Calculated properties

Crystal & Functional & Remark & Cahill-Pohl minimum thermal conductivity at room temperature [W/(m·K)] & High-temperature limit of the Cahill-Pohl minimum thermal conductivity [W/(m·K)] & vL [km/s] & Transverse sound velocity vt [km/s] \\
\hline
non-crystalline Ag7Ge26Te43Se24 & r2SCAN+rVV10 & a learned potential made the glass; its conductivities tend to be high & 0.29 & 0.30 & 2.50 & 1.35 \\
amorphous Si64N36 at 2.818 g/cm³ & r2SCAN+rVV10 & a learned potential made the glass & 1.4 & 1.9 & 9.05 & 5.12 \\
non-crystalline Si0.82Y0.18O0.975N0.623 & r2SCAN+rVV10 & a learned potential made the glass & 1.2 & 1.5 & 7.10 & 3.97 \\
non-crystalline Sb24Te26S50 & r2SCAN+rVV10 & a learned potential made the glass; its conductivities tend to be high & 0.30 & 0.30 & 2.49 & 1.35 \\